[PBEsol] β-Cr2N in P-31m, B substituting for N (site 1 of 2), 11.1% B (remark: doubtful): cell spin magnetic moment = 2.898 μ_B
[r2SCAN+rVV10] Cs2KAlCl6 in No. 225: distance to the convex hull = 0.0 meV per atom, cohesive energy per atom = 3.62 eV atom⁻¹, density = 3.09 g/cm³
[r2SCAN+U] Sr2Ni3F10 in No. 12: distance to the convex hull = 31 meV per atom, density = 4.85 g/cm³
[r2SCAN with spin–orbit coupling] CaTiS3 in No. 62, n-type conduction (remark: The undoped crystal's own electrons and holes change the coefficient by 10 μV/K or more up to 10¹⁸ per cm³ at 600 K and up to 10¹⁹ at 900 K, and the second set's often at heavier doping and lower temperature too. Those values hang on the gap, and on giving electrons and holes the same relaxation time. r2SCAN usually makes a gap too narrow. HSE06 gives these bands a gap of 1.00 eV): peak thermoelectric power factor per relaxation time at 300 K = 24 ×10¹⁰ W/(m K² s), peak thermoelectric power factor per relaxation time at 600 K = 51 ×10¹⁰ W/(m K² s), peak thermoelectric power factor per relaxation time at 900 K = 73 ×10¹⁰ W/(m K² s)
[HSE06] monoclinic HfO2, Mg_{Hf}-Va_{O} pair (remark: the host may rearrange around Mg_Hf–v_O(+2)): pairing energy (positive means attraction) for (Mg_{Hf}–Va_{O})^•• formed from Mg_{Hf}^× + Va_{O}^•• = 1.07 eV
[r2SCAN] RuMo2S4 in P-1: elastic constant C44 = 23.7 GPa, elastic constant C55 = 20.1 GPa, elastic constant C66 = 25.6 GPa, elastic constant C14 = 2.1 GPa, elastic constant C15 = -4.1 GPa, elastic constant C16 = 3.0 GPa
[r2SCAN+rVV10 with HSE06 band edges] ScAl3(110) [Pm-3m] contact on Ca2SiO4(100) [Pnma] (remark: this method failed a lab check: a barrier's change between two metals on one substrate): Schottky barrier to the conduction band = 1.59 eV, Schottky barrier to the valence band = 4.34 eV
[r2SCAN+rVV10] Tl2AgRuCl6 in C2/m: centroid of the occupied Ru 4d PDOS (E_VBM = 0) = -2.35 eV, Cl 3p PDOS per atom integrated over occupied states = 5.4, centroid of the occupied Cl 3p PDOS (E_VBM = 0) = -3.50 eV
[r2SCAN+SOC] LuNb2Al4 in No. 139, ε_biax = +3% in the (001) plane, all other strains zero: computed bandgap = 0.00 eV
[r2SCAN shifted to the HSE06 gap] NaMnAs in P4/nmm: computed absorption onset energy minus bandgap = 0.22 eV, absorption threshold for vertical transitions at α = 10 μm⁻¹ = 2.29 eV, absorption coefficient at 589 nm from direct transitions = 7.6 per μm, maximum theoretical PV efficiency for a 0.5-micrometer-thick absorber (direct absorption only) = 22.1 %
[rev-vdW-DF2] Pb5C4Ge in No. 119, -0.5% biaxial strain parallel to (001): D(E) averaged from about 0.2 eV below to about 0.2 eV above EF = 0.149 states/eV per atom
[r2SCAN] Y2In3Ge3 in No. 47: yttrium electric field gradient (Vzz) = 1.91 ×10²¹ V/m², (Vxx − Vyy)/Vzz at the Y site = 0.66
[r2SCAN] CaMg11Al in No. 12: imaginary dielectric function ε2 (interband only) at 3 eV = 4.1, imaginary dielectric function ε2 (interband only) at 5 eV = 1.1
[r2SCAN+rVV10 shifted to the HSE06 gap] Cs2PdBrCl5 in No. 107: computed absorption onset energy minus bandgap = 0.59 eV, absorption threshold for vertical transitions at α = 10 μm⁻¹ = 2.81 eV, absorption coefficient at 589 nm from direct transitions = 0.00 per μm, maximum theoretical PV efficiency for a 0.5-micrometer-thick absorber (direct absorption only) = 9.4 %
[r2SCAN+rVV10] CsRbSnTeS2 in No. 12, T = 300 K: third-order force as a percentage of the second-order force for classical thermal displacements = 22, four-phonon share of heat-carrying phonon scattering in per cent = 22, percent of lattice heat conduction due to interband phonon tunneling = 23
[r2SCAN] BiZnO3 in No. 2: Bi 6s PDOS per atom integrated over occupied states = 1.4, centroid of the occupied Bi 6s PDOS (E_VBM = 0) = -8.88 eV, Bi 6p PDOS per atom integrated over occupied states = 1.2, centroid of the occupied Bi 6p PDOS (E_VBM = 0) = -4.17 eV, Zn 3d PDOS per atom integrated over occupied states = 9.9, centroid of the occupied Zn 3d PDOS (E_VBM = 0) = -4.82 eV